{"compound": "quadruple perovskite BiMn₇O₁₂(110) surface", "space_group": "#8", "system": "2 O termination above O", "method": "r²SCAN", "average surface energy [J m-2]": 1.04, "half the trace of the mean surface stress tensor (tensile positive) [N/m]": 2.8}
{"compound": "In₇Pt₂Pu(001) surface", "space_group": "#139", "system": "2 In termination above Pt and, on the other side, PuIn termination above 2 In", "method": "r²SCAN", "average surface energy [J m-2]": 0.82, "half the trace of the mean surface stress tensor (tensile positive) [N/m]": -0.3}
{"compound": "Ti2Ni", "space_group": "Fd-3m", "system": "(100) surface, ending in Ti over 4 Ti and, on the other side, ending in 2 Ni over 2 Ti", "method": "r²SCAN", "average surface energy [J m-2]": 2.28, "half the trace of the mean surface stress tensor (tensile positive) [N/m]": 1.2}
{"compound": "B₆Ba₇O₁₈Sn(101̄1) surface", "space_group": "#148", "system": "BO termination above BaO₂ and, on the other side, Ba termination above 2 O", "method": "r²SCAN", "average surface energy [J m-2]": 0.78, "E − E_VBM of occupied surface states [eV]": 0.53, "half the trace of the mean surface stress tensor (tensile positive) [N/m]": 0.2}
{"compound": "In₄PtRh(100) surface", "space_group": "#123", "system": "RhIn₂ termination above PtIn₂ and, on the other side, PtIn₂ termination above RhIn₂", "method": "r²SCAN", "average surface energy [J m-2]": 1.00, "half the trace of the mean surface stress tensor (tensile positive) [N/m]": 1.0}
{"compound": "InTe₅(100) surface", "space_group": "#8", "system": "Te termination above Te and Te and, on the other side, Te termination above Te and In", "method": "r2SCAN+rVV10", "average surface energy [J m-2]": 0.34, "half the trace of the mean surface stress tensor (tensile positive) [N/m]": 0.3}
{"compound": "BaMo₂O₁₂P₃(101̄1) surface", "space_group": "#167", "system": "PO₂ termination above O and, on the other side, O termination above Mo", "method": "r²SCAN", "average surface energy [J m-2]": 1.13, "half the trace of the mean surface stress tensor (tensile positive) [N/m]": 1.1}
{"compound": "Ge₂MgTm₂(110) surface", "space_group": "#127", "system": "2 Mg termination above Tm and, on the other side, Tm termination above Ge", "method": "r²SCAN", "average surface energy [J m-2]": 1.53, "half the trace of the mean surface stress tensor (tensile positive) [N/m]": 1.0}
{"compound": "LaRhIn", "space_group": "P-62m", "system": "(11-21) surface, ending in 2 Rh over 2 La and, on the other side, ending in RhIn over La", "method": "r²SCAN", "average surface energy [J m-2]": 0.96, "half the trace of the mean surface stress tensor (tensile positive) [N/m]": 1.1}